DFT results

Crystal & Symmetry & Theory & Result \\
\hline
alpha-Mg2V2O7 & - & Meep, on r²SCAN with the gap of HSE06 & wire-grid PER at 193 nm 33.5 dB; WGP transmittance at 193 nm 30 % \\
CuScS2 & P2/m & r2SCAN meta-GGA & average LO phonon energy 40 meV \\